Calculated properties

crystal & symmetry & case & functional & remark & result \\
\hline
K2Li2SnTe4 & Fmm2 & - & HSE06 & - & calculated E_gap 1.71 eV \\
In2 Ir3 Mg1 & P4/mmm & 193Ir Mössbauer spectroscopy & r2SCAN & - & mean isomer shift δ with respect to metallic iridium -1.25 mm/s \\
Sn3Si6C & Imm2 & -0.5% biaxial strain in the (001) plane & PBEsol & - & volume per atom 21.4 A^3/atom \\
Ba3Bi(BO3)3 & R-3 & - & r2SCAN & - & number of electrons in occupied 2p states per B atom 1.1; boron 2p band centre (filled states only, valence band top at zero) -4.48 eV; number of electrons in occupied 2p states per O atom 5.1; oxygen 2p band centre (filled states only, valence band top at zero) -2.90 eV \\
Ba2 Cu3 Fe1 Ga10 & Cm & at 7.5 GPa & r2SCAN & - & volume per atom 17.0 A^3/atom \\
Ge1 Mg1 O3 & Pbca & (001) facet & r2SCAN & - & E_surf 1.10 J/m² \\
Ir1 Mn1 O6 Zn1 & P-31c & - & r²SCAN+U & - & √⟨u²⟩ per Cartesian component for Zn at 298 K 0.081 Å; √⟨u²⟩ per Cartesian component for Mn at 298 K 0.060 Å; √⟨u²⟩ per Cartesian component for Ir at 298 K 0.055 Å; √⟨u²⟩ per Cartesian component for O at 298 K 0.073 Å \\
Ir1 Mn1 S3 & R-3 & T = 300 K & r2SCAN & - & median mean free path of heat carriers 81 nm; median velocity of the phonons responsible for heat conduction 2.5 km s⁻¹; τ_median of heat-conducting phonons 28 ps \\
Br6 Cd1 Li2 Pb1 & R3 & - & r²SCAN+rVV10 & - & electron band mass 1.00 mₑ \\
Ag2 Ge1 Hg1 S4 & Pc & Fe dopant on a Ge site, in the growth limit that most favours this defect & r²SCAN with HSE06 band edges & further charges may be stable & defect formation energy at mid-gap 0.76 eV \\
rocksalt BaO & - & Li interstitial & HSE06 & - & transition level ε(+/0) measured from the VBM 3.32 eV; transition level ε(+/0) measured down from the CBM 0.00 eV \\
Cr3 Mg3 O8 & R-3m & - & r²SCAN+U & - & Drude plasma energy ħΩ_p 0.56 eV; square root of the mean-square Fermi velocity 1.10 ×10⁵ m/s; electrical resistivity times electron MFP 193 ×10⁻¹⁶ Ω m²; minimum plasma frequency 0.53 eV; largest principal value of ωp 0.60 eV; ρλ along the most favorable axis 155 ×10⁻¹⁶ Ω m² \\
BaMgNiF6 & P-31c & - & HSE06 & - & maximum absolute site-projected moment within Ni spheres 1.76 Bohr magnetons \\
HfPd3/Si (001) Schottky junction & - & - & r²SCAN with HSE06 band edges & this method failed its lab check & φBn 0.58 eV; φBp 0.54 eV \\
Fe4 Hf3 P4 & Immm & - & r2SCAN & - & elastic modulus c44 79.5 GPa; elastic modulus c55 105 GPa; elastic modulus c66 113 GPa \\
Ag1 Br8 Np1 Tl2 & P2/m & - & r²SCAN+U & - & formation energy from the elements -1.05 eV per atom \\
BaBiF7 & Pa-3 & - & r2SCAN & - & K/G 2.27; longitudinal elastic wave velocity (vl) 3.58 km s⁻¹; speed of sound (transverse waves) 1.89 km s⁻¹; mean sound speed 2.11 km s⁻¹; Debye temperature 260 K; minimum lattice thermal conductivity κ_min 0.70 W m⁻¹ K⁻¹ \\
Pd1 Te5 & P2/m & (100) facet, 20.3 Å thick film & r2SCAN & - & average distance from each atom to its closest neighbor 2.762 Å; distance between the top and bottom atomic planes of the slab 18.87 Å; smallest interatomic separation 2.657 Å \\
Br3 Cs1 Sr1 & Pnma & - & r2SCAN & - & volume per atom 41.1 A^3/atom \\
wurtzite AlN & - & C dopant on a N site & PBE0 & - & transition level ε(+/0) measured from the VBM 1.08 eV; transition level ε(0/-) measured from the VBM 2.06 eV \\
As1 B3 Ga1 N3 & P3m1 & - & HSE06 & without LO-TO splitting & highest-frequency Γ mode without LO–TO splitting 1127 1/cm \\
Ag1 Pd1 S4 Sn1 & Imma & - & r2SCAN & - & density ρ 5.26 g/cc \\
Ca2 Ni2 Sn1 & C2/c & 119Sn Mössbauer spectroscopy & r2SCAN & - & tin isomer shift referenced to SnO2 or CaSnO3 1.73 mm/s; quadrupole splitting ΔEQ of Sn 0.41 mm/s; EFG Vzz (Sn) -4.96 ×10²¹ V/m²; quadrupole asymmetry parameter for tin 0.17 \\
Mg1 Rh1 Zr2 & P4mm & at 6 GPa & HSE06 & - & lowest optical phonon frequency at Γ (imaginary shown as negative) 137.6 1/cm \\